At the r²SCAN level, amorphous SiO2/largely crystalline HfO2 with an oxide layer of 50% Dy and 50% Sr (remark: a learned potential made the glass) shows a ΔVt of -0.905 V, a thickness increase of 2.519 Å and a relative energy per cation (crystalline oxide = 0) of -0.606 eV.
At the r²SCAN level, amorphous SiO2/largely crystalline HfO2 with a mixed oxide layer of 75% Ga and 25% W (remark: a learned potential made the glass) shows a ΔVt of 0.185 V, a thickness increase of 2.663 Å and a relative energy per cation (crystalline oxide = 0) of 0.264 eV.
At the r²SCAN level, a-SiO2/largely crystalline HfO2 with a dipole layer of Bi oxide dosed at 10.9×10¹⁴ cations cm⁻² (remark: a learned potential made the glass; this method failed its lab check) shows a ΔVt of -0.987 V, a thickness increase of 4.644 Å and a relative energy per cation (crystalline oxide = 0) of -0.235 eV.
At the r²SCAN level, an amorphous SiO2/HfO2 stack with an oxide layer whose cations are 75% scandium and 25% lanthanum (remark: a learned potential made the glass) shows a ΔVt of -0.344 V, a thickness increase of 2.32 Å and a relative energy per cation (crystalline oxide = 0) of -0.054 eV.
According to r²SCAN, amorphous SiO2/largely crystalline HfO2 with a mixed oxide layer of 75% Tb and 25% Y (remark: a learned potential made the glass) has a ΔVt of -0.450 V, a thickness increase of 2.574 Å and a relative energy per cation (crystalline oxide = 0) of -0.132 eV.
According to r²SCAN, an amorphous SiO2/HfO2 stack with an oxide layer whose cations are 50% germanium and 50% zirconium (remark: a learned potential made the glass) has a ΔVt of -0.046 V, a thickness increase of 2.70 Å and a relative energy per cation (crystalline oxide = 0) of 0.390 eV.
At the r²SCAN level, an amorphous SiO2/HfO2 stack with an oxide layer whose cations are 50% strontium and 50% uranium (remark: a learned potential made the glass) shows a ΔVt of -0.443 V, a thickness increase of 3.32 Å and a relative energy per cation (crystalline oxide = 0) of -0.566 eV.
According to r²SCAN, amorphous SiO2/HfO2 with an oxide layer of 50% Ba and 50% Eu (remark: a learned potential made the glass) has a ΔVt of -0.929 V, a thickness increase of 2.97 Å and a relative energy per cation (crystalline oxide = 0) of -0.878 eV.
At the r²SCAN level, an amorphous SiO2/HfO2 stack with an oxide layer whose cations are 50% dysprosium and 50% germanium (remark: a learned potential made the glass) shows a ΔVt of -0.188 V, a thickness increase of 2.62 Å and a relative energy per cation (crystalline oxide = 0) of 0.099 eV.
At the r²SCAN level, amorphous SiO2/HfO2 with an oxide layer of 75% Na and 25% Be (remark: a learned potential made the glass) shows a ΔVt of -1.35 V, a thickness increase of 1.42 Å and a relative energy per cation (crystalline oxide = 0) of -0.942 eV.
According to r²SCAN, amorphous SiO2/largely crystalline HfO2 with a mixed oxide layer of 75% Lu and 25% Sc (remark: a learned potential made the glass) has a ΔVt of -0.256 V, a thickness increase of 2.393 Å and a relative energy per cation (crystalline oxide = 0) of 0.218 eV.